When HfZrO4 (space group P2_1) is calculated with derived from HSE06, and from the study of self-trapping (r2SCAN, with the carrier's self-interaction removed), with any spin-orbit correction, the theoretical bandgap with any SOC correction, minus the depth of the electron polaron level is 4.56 eV.